Simulation summary

Ga3AlP4 in #121, Mg(Ga), 4d (0, 0.5, 0.25), growth limit minimizing the defect's ΔH_f; r2SCAN with HSE06 band edges; defect formation energy with E_F halfway between the VBM and CBM 0.47 eV
Ca3VN3 in #63, H(i), defect formation energy minimized over growth conditions; r2SCAN with HSE06 band edges; defect formation energy with E_F halfway between the VBM and CBM 0.79 eV
Y2ScInS6 in R3, Sc vacancy, in the growth that favours it most; r2SCAN with HSE06 band edges (remark: further charges may be stable); defect formation energy with E_F halfway between the VBM and CBM 1.92 eV
tungstenite (tungsten disulphide) in #194, V(S), defect formation energy minimized over growth conditions; r2SCAN+rVV10 with HSE06 band edges; defect formation energy with E_F halfway between the VBM and CBM 1.92 eV